DFT results

MnMgSeTe [Pmm2, No. 25] by LDA (remark: not the ground state) -> unit-cell volume 111.7 Å³, number of atoms in the cell 4
Ni$_3$PtFeCu [P4mm, No. 99] by r²SCAN -> unit-cell volume (6 atoms) 71.16 Å³
MnCoTe$_2$ [Pccm, No. 49] by r2SCAN+rVV10 -> unit-cell volume 212.4 Å³, number of atoms in the cell 8
Hf$_2$AlMgN$_4$ [P4/mmm, No. 123] by r²SCAN -> unit-cell volume (8 atoms) 85.12 Å³
ZnMg$_2$O$_3$ [Pnma, No. 62] by HSEsol -> unit-cell volume (Z = 4) 221.5 Å³, volume per atom 9.230 Å³
BaRuTe [P-6m2] by optB86b-vdW -> unit-cell volume (Z = 1) 85.47 Å³
zinc-blende Si$_{0.5}$Ge$_{0.5}$ by r²SCAN -> unit-cell volume (8 atoms) 171.6 Å³
RuTa$_2$Ti [Immm, No. 71] by PET-MAD-S 1.6 (machine-learned potential) -> unit-cell volume 131.5 Å³, number of atoms in the cell 8
Hf$_5$MgN$_5$ [C2/m, No. 12] by r²SCAN -> unit-cell volume 272.8 Å³, number of atoms in the cell 22
Au$_2$K$_3$Rb$_3$O$_2$ [P$\bar{4}$m2, No. 115] by SevenNet-l3i5 (machine-learned potential) -> unit-cell volume 327.6 Å³, number of formula units Z 1, volume per atom 32.76 Å³
InRhZrMg [F$\bar{4}$3m, No. 216] by SevenNet-0 (machine-learned potential) -> unit-cell volume 296.8 Å³, number of formula units Z 4, volume per atom 18.55 Å³
InSe$_3$ [P1, No. 1] by r²SCAN -> unit-cell volume 244.2 Å³, number of formula units Z 2
Ga$_2$Mg$_2$Se$_3$Te$_2$ [P$\bar{3}$m1, No. 164] by LDA -> unit-cell volume 223.2 Å³, number of formula units Z 1
SrHI$_3$O$_9$ [P2$_1$/c, No. 14] by BEEF-vdW -> unit-cell volume 927.9 Å³, number of formula units Z 4
HfCuCsS$_3$ [Cmcm, No. 63] by r2SCAN+rVV10 -> unit-cell volume 558.0 Å³, number of atoms in the cell 24
CsCl-type RuSi [Pm-3m] by rVV10 -> unit-cell volume 25.79 Å³, number of atoms in the cell 2
Gd$_2$Sr$_{21}$O$_{24}$ [P2/m, No. 10] by r²SCAN -> unit-cell volume 811.2 Å³, number of formula units Z 1
Ge$_2$Si [C2/m, No. 12] by AM05 -> unit-cell volume 264.6 Å³, number of formula units Z 4
Mn3PbN [Pm-3m] by r²SCAN -> unit-cell volume 73.20 Å³, number of formula units Z 1, volume per atom 14.64 Å³
ordered Mg$_{0.5}$Zn$_{0.5}$O [Pmn2$_1$, No. 31] by PET-OMat-S (machine-learned potential) -> unit-cell volume (8 atoms) 98.49 Å³
WGeSi [Cmcm, No. 63] by PBEsol -> unit-cell volume (12 atoms) 170.0 Å³, volume per atom 14.17 Å³
NiMn [R$\bar{3}$m, No. 166] by PBEsol (remark: not the ground state; doubtful) -> unit-cell volume (hexagonal axes) 61.69 Å³, number of atoms in the cell 6
HgNaPS$_4$ [I$\bar{4}$, No. 82] by PET-MAD-S 1.6+D3(BJ) (machine-learned potential) -> unit-cell volume (14 atoms) 366.3 Å³
BiCuCa [P6$_3$/mmc, No. 194] by PBE -> unit-cell volume 152.3 Å³, number of atoms in the cell 6, volume per atom 25.39 Å³